At the r²SCAN+D3(BJ) level, Ca2 Cl2 S1 [P-3m1] shows a volume of the conventional unit cell (Z = 1) of 126.9 Å³.
According to hybrid DFT (HSE06), Cu1 Nb1 O3 [R-3c] has a conventional cell volume (hexagonal axes, Z = 6) of 329.4 Å³.
According to DFT (r2SCAN), palladosilicide (palladium silicide) has a cell volume (Z = 3) of 127.1 Å³.
According to PET-OMat-S (machine-learned potential), Cu3 Ni1 [Fm-3m] has a cell volume V of 184.4 Å³ and a number of atoms in the cell of 16.
According to DFT (r2SCAN), Ir1 La2 Pt1 [P-3m1] has a unit cell volume (Z = 1) of 103.5 Å³.
According to DFT (r2SCAN), As2 Cd1 O8 Zr1 [C2/m] has a volume of the conventional unit cell (Z = 2) of 336.2 Å³.
At the MACE-MPA-0 (machine-learned potential) level, Fe6 Si1 [R-3m] shows a cell volume V (hexagonal axes) of 241.7 Å³ and a number of atoms in the cell of 21.
At the Stillinger-Weber (force field) level, Cd3 Se1 Te2 [Imm2] shows a volume of the unit cell (Z = 2) of 381.1 Å³.